Simulation summary

formula	space group	method	result
K2PdP2	Cmcm	derived from perturbation theory for the dielectric response (r2SCAN)	largest principal refractive index 3.13; mean Born charge of Pd -0.23 e
TaOCl2 (tantalum oxydichloride)	No. 12	derived from perturbation theory for the dielectric response (r2SCAN)	largest principal refractive index 2.39; largest principal Born charge of Ta 9.15 e
ZrPtSn	No. 216	derived from perturbation theory for the dielectric response (r2SCAN)	largest principal refractive index 3.93; largest principal Born charge of Zr 2.57 e
K4HfTe3Br2	No. 63	derived from perturbation theory for the dielectric response (r2SCAN)	largest principal refractive index 2.86; largest principal Born charge of Hf 10.39 e